Calculated properties

FePtGe2 (Pmc21), double counting: fixed, bands: pbesol, kelvin: 600
functional: PBEsol+DMFT at 600 K with a fixed double counting, paramagnetic
charge gap of the paramagnetic DMFT solution: 0.0 eV
DMFT mass enhancement: 2.30
Sommerfeld coefficient γ per formula unit from DMFT: 22.2 mJ/(mol K²)
largest long-lived local moment along one axis in paramagnetic DMFT: 1.00 μ_B
maximum DMFT instantaneous local moment √⟨m_z²⟩: 1.93 μ_B

NaPaOS2 (Cmcm)
functional: r²SCAN
ΔHf: -2.30 eV atom⁻¹

Au3Ni4In2 (C2/m)
functional: HSE
density of states within about 0.2 eV of the Fermi energy: 0.281 states/eV per atom

Ga7AlP3As5 (Cm), Bi substituting for As (site 4 of 5), 1 in 10
functional: r²SCAN
unit cell dimension a: 13.20 angstrom
b: 3.983 angstrom
unit-cell edge length c: 13.78 angstrom
average bond length at the dopant site (4 nearest neighbors): 2.628 angstrom
relative change in volume per atom: 2.203 %

Ti3Mo2 (R-3m), -1% biaxial strain in the (0001) plane
functional: EAM (force field)
lowest zone-center optical phonon frequency (negative if imaginary): 172.6 cm-1

C18H12CrF6 (P-1)
functional: r2SCAN+rVV10 shifted to the HSE06 gap
refractive index at 589 nm for light polarized at 6° to a: 1.82
refractive index at 589 nm in a direction 40° from the b axis: 1.85
refractive index at 42° from [001] at a wavelength of 589 nm: 1.91

Li2TeI3Br3 (Cm)
functional: optB88-vdW
ΔHf: -1.11 eV atom⁻¹

Sc2Pd3Au2 (C2/m)
functional: r²SCAN
interband contribution to ε2 at 3 eV: 16
interband contribution to ε2 at 5 eV: 8.2

MgZnSnO4 (Imma)
functional: Boltzmann equation in the hybrid HSE06
relative weight of the Wigner coherence term in κ_lat at 300 K (BTE with the HSE06 hybrid functional): 1.80 %
lattice thermal conductivity anisotropy κ_max/κ_min at 300 K (HSE06): 1.39
lowest principal lattice thermal conductivity κ_lat at T = 300 K with the HSE06 hybrid functional: 16.54 W/m·K
average frequency-normalised phonon broadening at 300 K at the HSE06 level: 1.2 %
average lattice thermal conductivity at 300 K from the Boltzmann transport equation (HSE06): 18.98 W/m·K

LiAgPuF6 (P-31c)
functional: r2SCAN+U
modulus of the Pu atomic spin moment with SO coupling: 3.37 μ_B
total spin magnetization with SOC: 3.86 μB per formula unit

SrCoIn2 (Cmcm)
functional: HSE
volume: 23.4 Å^3/atom

MgInAlTe4 (I-4), +2% uniaxial strain along [100], other dimensions held
functional: HSE
computed Eg: 2.29 eV

Fm-3m Au(100)/Fd-3m Ge(111) stack, lattice match 4
functional: r2SCAN+rVV10
remark: this method failed a lab check: work of separation
work of separation W_sep: 2.23 J/m²

MgFe2Ir4Al (P4mm), (103) surface
functional: r²SCAN
γ_surf: 2.59 J/m²

Ta3Nb5Mo4 (I4/mmm)
functional: HSE03
density of states within about 0.4 eV of the Fermi energy: 0.832 states/eV per atom
excess enthalpy over a mechanical mixture of P4/mmm Ta2Mo and P4/mmm Nb2Mo: 0.805 meV/atom

BaGe2 (I41/amd), on the lattice of BaSi2
functional: HSE
density of states within about 0.2 eV of the Fermi energy: 0.287 states/eV per atom

4H-GaAs (P63mc)
functional: HSE
computed Eg: 1.45 eV
experiment: GaAs (phase not stated): band gap = 1.42 eV (298 K, direct, high purity)

Cmcm AgCuS(010)/Pm-3m LaAlO3(110) stack
functional: r2SCAN+rVV10
work of separation W_sep: 0.885 J/m²
d_min (film–substrate): 2.10 angstrom
interfacial dipole energy: -0.0634 eV

WO3 (Cmcm)
functional: r²SCAN
G: 68.9 GPa
Young's modulus: 181 GPa
transverse contraction ratio: 0.31
D_calc: 6.88 g/cm^3
inverse volume compressibility: 152 GPa
universal anisotropy index A^U: 0.65
experiment: WO3 (P21/c): density = 7.16 g/cm³, bulk modulus = 27 GPa

B2CS (I-42d)
functional: r2SCAN + spin-orbit coupling
intrinsic S at T = 900 K (DOS scattering model): -31 uV/K

SrCu(SO4)2 (P-1), at 300 K
functional: r²SCAN
median speed of the phonons responsible for heat conduction along the easiest heat-flow direction: 2.1 km s⁻¹
median τ of heat-carrying phonons along the κ_max direction: 2.0 ps

Ga2Ge2O7 (C2/m)
functional: r²SCAN
remark: has imaginary modes; without LO-TO splitting
top zone-centre optical mode: 1087 cm-1

N (Immm), at 1.5 GPa
functional: MACE-MPA-0+D3(BJ) (machine-learned potential)
remark: doubtful: it relaxed to a cell whose proportions differ from the given one's by over 8%
volume: 19.2 Å^3/atom

SrAg2SiSe4 (I222)
functional: r2SCAN + spin-orbit coupling
remark: The undoped crystal's own electrons and holes change the coefficient by 10 μV/K or more up to 10¹⁸ per cm³ at 900 K, and the second set's often at heavier doping and lower temperature too. Those values hang on the gap, and on giving electrons and holes the same relaxation time. r2SCAN usually makes a gap too narrow. HSE06 gives these bands a gap of 0.97 eV
intrinsic Seebeck coefficient at 300 K: -205 uV/K
intrinsic Seebeck coefficient at 600 K: -106 uV/K
intrinsic Seebeck coefficient at 900 K: -69 uV/K

Fr2K4Zn2O5 (C2/m)
functional: r²SCAN
CBM effective mass: 0.38 m_e

YPO2F2 (P-4m2)
functional: SevenNet-0 (machine-learned potential)
lowest zone-center optical phonon frequency (negative if imaginary): -643.0 cm-1

La6BiSe5 (C2/m)
functional: r2SCAN+rVV10
DOS at the Fermi level: 0.52 per eV per atom

Li5Fe5Cr2O12 (C2)
functional: HSE06, on the structure from r2SCAN+U, of the electrons alone, at long wavelengths
n: 2.265
optical birefringence: 0.212

AgGaI2Br2 (P1)
functional: r2SCAN+rVV10 shifted to the HSE06 gap
photon energy at which the direct absorption coefficient reaches 1 μm⁻¹: 3.66 eV
computed absorption threshold measured from the band-gap energy: 0.07 eV
photon energy at which the direct absorption coefficient reaches 10 μm⁻¹: 4.04 eV
absorption coefficient at 589 nm from direct transitions: 0.00 per μm
η_max of an ideal 0.5 μm thick solar cell (direct transitions only): 0.7 %

Tl3BrF2 (P21/m)
functional: HSE
computed Eg: 3.64 eV

AgTaWO6 (R3)
functional: r²SCAN
silver phonon band centre: 90 cm-1
tantalum phonon band centre: 175 cm-1
tungsten phonon band centre: 193 cm-1
oxygen phonon band centre: 432 cm-1

V2W5Mo5 (C2/m)
functional: r²SCAN
DOS at the Fermi level: 0.44 per eV per atom